Task: estimate the PBEsol+D3(BJ) result for AuCuLaGe₂ (space group I4̄m2).
Answer: unit cell volume 183.5 Å³, number of formula units Z 2 and volume per atom 18.35 Å³

Task: estimate the DFT (r2SCAN) result for Co₆MgGe₆ (space group P6/mmm).
Answer: unit cell volume (Z = 1) 165.9 Å³

Q: What does DFT (PBEsol) give for Al4NSb3 (space group Cmmm) (remark: doubtful: it relaxed to a cell whose proportions differ from the given one's by over 8%)?
A: The unit cell volume (16 atoms) is 299.9 Å³.

Q: What does DFT (r2SCAN) give for Hf2NbC3 (space group P-3m1)?
A: The unit cell volume (Z = 1) is 72.18 Å³.

Q: What does r2SCAN+rVV10 give for orthorhombic SiP2 (space group Pnma)?
A: The unit cell volume is 493.4 Å³ and the number of atoms in the cell is 24.

Q: What does DFT (r2SCAN) give for Cr₃RbO₈ (space group P3̄m1)?
A: The unit cell volume is 190.3 Å³ and the number of formula units Z is 1.

Task: estimate the DFT (PBEsol) result for Ga₃InN₄ (space group P4̄m2).
Answer: unit cell volume 98.49 Å³ and number of formula units Z 1

Q: What does DFT (PBEsol) give for ordered W₀.₅Mo₀.₅O₃ (space group Imma)?
A: The unit cell volume is 446.3 Å³ and the number of atoms in the cell is 32.

Q: What does DFT (r2SCAN) give for AlTi₃ (space group Fmmm)?
A: The unit cell volume (Z = 4) is 266.2 Å³.

Task: estimate the DFT (PBEsol) result for ZnCuLaGe₂ (space group I4̄m2).
Answer: unit cell volume (10 atoms) 182.7 Å³ and volume per atom 18.27 Å³

Q: What does r2SCAN+rVV10 give for KHI (space group R3m)?
A: The unit cell volume (hexagonal axes) is 533.2 Å³ and the number of atoms in the cell is 18.

Task: estimate the hybrid DFT (HSE06) result for ordered K₀.₅Rb₁.₅Sr₂BiAs (space group Imm2).
Answer: unit cell volume 1052 Å³, number of atoms in the cell 24 and volume per atom 43.85 Å³

Task: estimate the DFT (r2SCAN) result for Hf₉Si₈N₁₆ (space group P31m).
Answer: unit cell volume (66 atoms) 823.0 Å³ and volume per atom 12.47 Å³

Q: What does MACE-MPA-0 (machine-learned potential) give for Zr2FeB2 (space group P4/mbm)?
A: The unit cell volume is 126.4 Å³, the number of formula units Z is 2 and the volume per atom is 12.64 Å³.

Q: What does DFT (r2SCAN) give for ordered Hf₀.₅Zr₀.₅N (space group P6̄m2)?
A: The unit cell volume is 47.34 Å³ and the number of atoms in the cell is 4.

Task: estimate the r2SCAN+D3(BJ)-ATM result for OsOF₃ (space group Cmcm).
Answer: unit cell volume 233.2 Å³ and number of atoms in the cell 20